Computed values

r²SCAN run on KGeBr3 in P213 finished: heat of formation = -1.16 eV atom⁻¹
r²SCAN+U run on monoclinic Fe3CrO6 in C2 finished: density ρ = 4.85 g cm⁻³
PBEsol run on gray tin (Sn), (001) plane strained biaxially by -1.5% finished: minimum optical phonon frequency ω_min at the Γ point (imaginary modes negative) = 185.5 cm⁻¹
r²SCAN run on trigonal YCo5 in P-3m1 (remark: the magnetic order is undecided) finished: net spin moment = 0.00 μ_B/atom [expt.: YCo5 (CaCu5 type, P6/mmm): saturation moment per atom 1.39 μB (4.2 K)]
PBEsol run on ScYAl2O6 in P-3m1 finished: calculated minimum direct energy gap = 4.185 eV
PBEsol+DMFT at 600 K with a fixed double counting run on monoclinic NiNbN2 in C2/m, double counting: fixed, kelvin: 600 finished: minimum of the magnetic-ion character at the VBM and at the CBM (DMFT, 0 if gapless or if the gap is set by a wide band) = 0.0 %
rev-vdW-DF2 run on hexagonal ordered W0.25Mo0.75Se2 in P-6m2, In_Mo (site 1 of 2), 1 in every 9 substituted (remark: doubtful: the moment doesn't fit the electron count, so bands are partly filled on this k-mesh) finished: total magnetization of the cell = 0.719 μB, largest atomic spin magnetic moment = 0.200 μB
r²SCAN run on monoclinic Cs4PdSn4 in C2/c finished: net spin moment = 0.00 μ_B/atom
r²SCAN run on (10-13) hexagonal ScAgSn surface in P6_3mc finished: surface formation energy = 1.20 J m⁻²
r²SCAN+rVV10 run on rhombohedral Ca2RuRh3 in R-3m finished: density ρ = 7.73 g cm⁻³, decomposition energy (negative if stable) = 44 meV per atom, energy of cohesion = 5.06 eV atom⁻¹, DOS at the Fermi level = 0.66 per eV per atom
r²SCAN run on hexagonal TaP in P-6m2, in the unit cell of MoP finished: DOS near EF (about ±0.2 eV) = 0.140 states/eV per atom, direction-averaged Drude plasma frequency = 2.503 eV, basal-plane Drude plasma energy ħω_p = 2.291 eV, ωp ∥ c = 2.881 eV, ρ0λ averaged over transport directions = 41.72 10⁻¹⁶ Ω m², product of resistivity and electron mean free path in the ab plane = 49.38 10⁻¹⁶ Ω m²
HSE06 run on tetragonal ordered Sn0.25Si0.25Ge0.5 in P-4m2 finished: calculated minimum direct energy gap = 0.423 eV